As measured, Ti2FeRu2Rh3B2 (P4/mbm) has a saturation moment per atom of 0.22 μB (5 K, at 7 T). We ran DFT-r2SCAN on Ti2FeRu2Rh3B2 in Pbam and found that its net magnetization is 0.4 μB/atom.